Al₃Ga₃P₄N₂ (space group P3m1), -3.6% (112̄0) biaxial strain; r2SCAN+D4; volume: 16.0 Å³ per atom
Sn₃AgPd₂Mg₃Li (space group P3m1); r2SCAN+rVV10; volume: 19.6 Å³ per atom